Computed values

With PBEsol on HSE06 bands, we obtain for electron carriers in alpha-quartz silica a drift mobility at 300 K (a) of 130 cm²/(V s) and a drift mobility at 300 K (c) of 150 cm²/(V s). With PBEsol on HSE06 bands, we obtain for electron carriers in monoclinic InAl$_7$N$_8$ (Cm) a drift mobility at 300 K of 760 cm²/(V s), a weighted mobility at 300 K of 120 cm²/(V s), a diffusion coefficient at 300 K of 20 cm²/s, a momentum relaxation time at 300 K of 130 fs, an acoustic branches share of resistance to nearest 5 percent of 40 and a conductivity mass at 300 K of 0.30 m_e. Calculations on hole transport in 3R-gallium selenide with PBEsol on HSE06 bands + spin-orbit coupling yield a drift mobility at 300 K (a) of 50 cm²/(V s) and a drift mobility at 300 K (c) of 280 cm²/(V s).